DFT results

BaMg3Pt2 (P6/mmm, no. 191) | DFT (r2SCAN) | D_calc: 7.35 g/cm3 | cohesive energy per atom: 3.73 eV per atom | DOS at EF: 0.36 per eV per atom
L12 LaPd3 (Pm-3m, no. 221) | DFT (PBEsol) | D_calc: 10.61 g/cm3 | average nearest-neighbor distance ⟨dNN⟩: 2.938 angstrom | a-axis lattice constant: 4.155 angstrom | mean separation ⟨d⟩ between palladium and its 12 closest neighbors: 2.938 angstrom; vs experimental value: a = 4.233 Å (ordered Cu3Au type)
BaMgSiO4 (P6_3, no. 173) | DFT (r2SCAN) | D_calc: 4.00 g/cm3 | decomposition energy (negative if stable): 22 meV atom⁻¹ | cohesive energy per atom: 5.99 eV per atom
LiCr2O4 (C2/c, no. 15) | r²SCAN+U | D_calc: 4.21 g/cm3
orthorhombic Bi2Se3 | DFT (PBE) | D_calc: 7.12 g/cm3 | decomposition energy (negative if stable): 25 meV atom⁻¹ | cohesive energy per atom: 2.95 eV per atom; vs experimental value: Bi2Se3 (R-3m): cohesive energy = 2.62 eV per atom (heats of formation); Bi2Se3 (hexagonal, R-3m): density = 7.5 g/cm³ (298 K)
MgSc2O4 (Imma, no. 74) | DFT (PBE) | D_calc: 3.51 g/cm3 | decomposition energy (negative if stable): 54 meV atom⁻¹ | cohesive energy per atom: 6.42 eV per atom
scheelite-type BaWO4 | DFT (r2SCAN) | D_calc: 6.33 g/cm3 | decomposition energy (negative if stable): -91 meV atom⁻¹ | cohesive energy per atom: 6.44 eV per atom; vs experimental value: density = 6.4 g/cm³ (tetragonal)
K2PtAs2 (Cmcm, no. 63) | DFT (r2SCAN) | D_calc: 5.00 g/cm3 | decomposition energy (negative if stable): 6 meV atom⁻¹ | cohesive energy per atom: 3.25 eV per atom
CaAcTl2 (Fm-3m, no. 225) | DFT (r2SCAN) | D_calc: 8.67 g/cm3 | decomposition energy (negative if stable): 2 meV atom⁻¹ | cohesive energy per atom: 2.96 eV per atom | DOS at EF: 0.73 per eV per atom
Sr2LaN2Cl (P-3m1, no. 164) | DFT (r2SCAN) | D_calc: 4.88 g/cm3 | decomposition energy (negative if stable): 7 meV atom⁻¹ | cohesive energy per atom: 4.69 eV per atom
NaCu2 (P6/mmm, no. 191) | DFT (PBEsol) | D_calc: 4.771 g/cm3 | average nearest-neighbor distance ⟨dNN⟩: 2.568 angstrom | a-axis lattice constant: 4.101 angstrom | lattice constant c: 3.588 angstrom | Na-site bond length averaged over the 12 nearest neighbours: 2.970 angstrom
NdMg7 (P4/mmm, no. 123) | DFT (PBE) | D_calc: 2.65 g/cm3 | DOS at EF: 0.49 per eV per atom
Yb2TlPb2 (Cmmm, no. 65) | DFT (r2SCAN) | D_calc: 11.40 g/cm3 | decomposition energy (negative if stable): 2 meV atom⁻¹ | cohesive energy per atom: 2.87 eV per atom | DOS at EF: 0.64 per eV per atom
BaHfSiO5 (C2/c, no. 15) | DFT (r2SCAN) | D_calc: 6.19 g/cm3 | decomposition energy (negative if stable): 45 meV atom⁻¹ | cohesive energy per atom: 6.82 eV per atom
NbSeF (P6_3mc, no. 186) | DFT (r2SCAN) | D_calc: 5.88 g/cm3 | decomposition energy (negative if stable): 179 meV atom⁻¹ | cohesive energy per atom: 5.04 eV per atom
LuIrGe (P-62m) | DFT (r2SCAN) | D_calc: 13.93 g/cm3 | decomposition energy (negative if stable): 14 meV atom⁻¹ | cohesive energy per atom: 6.11 eV per atom | DOS at EF: 0.26 per eV per atom